First-principles data

Within r2SCAN+rVV10, P-3m1 TiTe2(0001) on R-3c CaCO3(0001) is found to have a minimum interfacial distance of 2.98 angstrom and a potential step due to the interface dipole of 0.14 eV.